Simulation summary

r2SCAN meta-GGA predicts that Ba3Ga8Sn3 (C2/m) has a mean Bader basin volume (Ba) of 26.6 Å³, a mean Bader basin volume (Ga) of 23.2 Å³ and a mean Bader basin volume (Sn) of 30.2 Å³.
r2SCAN+SOC gives Sr2ZrSnO6 (Fm-3m) a valence split off energy of 0.018 eV, a valence spin splitting of 0.00 meV, a valence spin splitting coefficient α of 0.00 eV Å, a conduction spin splitting of 0.00 meV and a conduction spin splitting coefficient α of 0.00 eV Å.
r2SCAN meta-GGA gives BaIr2Al5 (Immm) a field gradient Vzz (Ba) of -8.05 ×10²¹ V/m², a field gradient's asymmetry (Ba) of 0.94, a quadrupole coupling size (Ba) of 45.9 MHz and a highest NQR line (Ba) of 26.1 MHz.
r2SCAN meta-GGA gives Rh2IrSn4 (C2/m) a plasma frequency of 4.18 eV, a rms Fermi velocity of 5.99 ×10⁵ m/s, a resistivity times mean free path of 17.8 ×10⁻¹⁶ Ω m², a lowest plasma frequency of 2.57 eV, a highest plasma frequency of 5.73 eV and a resistivity times mean free path along best axis of 10.2 ×10⁻¹⁶ Ω m².